monoclinic Pb4SbBr5 (C2/m), with the lattice vectors of Ba4SbBr5 | r2SCAN (remark: doubtful) | directional harmonic mean hole mass ⟨1/m_h*⟩⁻¹: 0.412 m_0
rhombohedral Sc2TeSe (R-3m) | r2SCAN | g(E_F): 0.56 per eV per atom
monoclinic Sc5Nb2O12 (C2/m), -1.5% equibiaxial strain in (100) | HSE06 | average DOS within approximately ±0.4 eV of the Fermi level: 0.045 states/eV per atom | strain energy per atom: 4.544 meV atom⁻¹ | mean in-plane normal stress in the tension-positive convention: -4.419 GPa
monoclinic AgAuTeSe3 (P21/m), oxygen on the selenium site, Wyckoff position 4f (0.06, 0.01, 0.29), growth conditions most favorable for the defect | r²SCAN+rVV10 with HSE06 band edges | formation energy in the 0 charge state with the Fermi level at the valence band maximum: 1.68 eV | formation energy in the -2 charge state with the Fermi level at the valence band maximum: 2.95 eV
Lu3Si5/O-terminated diamond (111) Schottky junction | r²SCAN with HSE06 band edges (remark: this method failed its lab check) | Φ_Bn: 4.28 eV | Φ_Bp: 1.02 eV
orthorhombic Mg3VO4 (Cmmm), at 300 kelvin | r²SCAN+U | 100 × F_cubic/F_harmonic at classical thermal displacements: 13 | percentage share of four-phonon interactions in the scattering of heat-conducting phonons: 7 | coherences' conductivity κ_C as a percentage of total lattice thermal conductivity: 1
monoclinic Ge2Sn3C3 (Pm), uniaxial strain ε = +1.5% along [100] | PET-OMAD-S (machine-learned potential) | strain energy per atom: 1.266 meV atom⁻¹ | uniaxial stress (tension positive): 1.528 GPa
TaBSe (R-3m) | r²SCAN+rVV10 | heat of formation: -0.88 eV/atom
monoclinic K3YF6 | r2SCAN | shortest Y–F distance: 2.17 Å | shortest K–F distance: 2.56 Å
cubic Sr2NF (Fd-3m), mobile holes (h⁺) | r²SCAN+SOC (remark: The holes are so heavy that they may hop rather than move in bands, which the calculation assumes) | 300 K Seebeck coefficient when doped to 1e+18 carriers per cubic centimeter: 807 μV K⁻¹ | 300 K Seebeck coefficient when doped to 1e+19 carriers per cubic centimeter: 609 μV K⁻¹ | 300 K Seebeck coefficient when doped to 1e+20 carriers per cubic centimeter: 411 μV K⁻¹ | 300 K Seebeck coefficient when doped to 1e+21 carriers per cubic centimeter: 215 μV K⁻¹
orthorhombic perovskite PbZrO3 (Pbam), iron on the zirconium site, in the growth regime where the defect forms most readily | r²SCAN with HSE06 band edges (remark: further charges may be stable) | formation energy in the -1 charge state with the Fermi level at the valence band maximum: 2.07 eV | formation energy in the -2 charge state with the Fermi level at the valence band maximum: 4.86 eV
rhombohedral Ba3AgUS6 (11-20) surface (R-3c), top layer 2 Ba, then 2 S, from the bulk band edges | r²SCAN+rVV10 | surface IP: 3.73 eV